compound, symmetry, theory, unit cell volume (Z = 2) [Å³]
wurtzite InP, P63mc, LDA, 98.65